When Ca₃(SeO₃)₂Cl₂ (space group C2/m) is calculated with DFT (r2SCAN), the computed Eg^dir is 4.77 eV.
We ran PBEsol+DMFT at 600 K on LiMnCrO₃ (space group C2) (double counting: following, kelvin: 600) and found that its magnetic-ion share of the DMFT DOS at the gap edge where that share is smaller (0 if gapless or if a wide band sets the gap) is 62 % and its DMFT average long-lived local moment per Mn atom is 4.8 μB.